Calculations on PtCl3I (C2/m, No. 12) with r²SCAN+D3(BJ) (remark: without LO-TO splitting) yield a top zone-centre optical mode of 332 cm-1.